With r²SCAN with HSE06 band edges, we obtain for the Li vacancy in Li6HoB3O9 (P21/c) (Wyckoff site 4e at 0.43, 0.0, 0.32, growth conditions giving the lowest defect formation energy) (remark: further charges may be stable) a formation energy in the 0 charge state with the Fermi level at the valence band maximum of 1.20 eV and a formation energy in the -1 charge state with the Fermi level at the valence band maximum of 2.81 eV.
With r²SCAN+rVV10 with HSE06 band edges, we obtain for Pr on the Cd site in hexagonal caesium cadmium bromide a ZPL (h⁺ capture at q = 0) of 3.26 eV, a relaxation energy E_rel (hole capture, initial charge 0) of 1.25 eV, an average vibrational quantum for hole capture by a center of charge 0 of 15 meV, a lower limit on the Huang–Rhys factor for hole capture by a center of charge 0 of 85.7, a classical hole capture barrier from the configuration coordinate diagram (initial charge 0) of 0.81 eV and a free-to-bound emission peak (radiative hole capture, initial q = 0) of 2.01 eV.
With r²SCAN+rVV10, we obtain for Cd2Cs3Br7 (I4/mmm) a NN Cd–Br separation of 2.71 Å and a NN Cs–Br separation of 3.58 Å.
With DFT (r2SCAN), we obtain for Au4MgY2La (R-3m) a 5d-projected electron count per Au site in the occupied bands of 9.6 and an EF-referenced center of mass of the occupied Au 5d partial DOS of -4.99 eV.
With DFT (r2SCAN), we obtain for Ga2Ni9Ta (P4/mmm) an elastic constant C11 of 306 GPa, an elastic constant C12 of 172 GPa, an elastic constant C13 of 175 GPa, an elastic constant C33 of 292 GPa, an elastic constant C44 of 138 GPa and an elastic constant C66 of 131 GPa.
With r²SCAN+rVV10 shifted to the HSE06 gap, we obtain for C10H10Br2O2 (Cc) a computed onset–gap separation (E_onset − E_gap) of 0.04 eV, an optical absorption edge at 10 μm⁻¹ (direct transitions only) of 3.27 eV, a linear absorption coefficient (direct transitions, 589 nm) of 0.00 per μm and a limiting efficiency of a 0.5-micrometre-thick solar cell based on the direct absorption spectrum of 8.0 %.
With PBEsol+SOC, we obtain for TiMnCo4 (F-43m) a magnetic moment of 1.29 μ_B/atom.
Calculations on Ba6PuO8 (Fm-3m) with r²SCAN+U yield a computed Eg^dir of 1.93 eV and a computed band gap with SOC of 1.54 eV.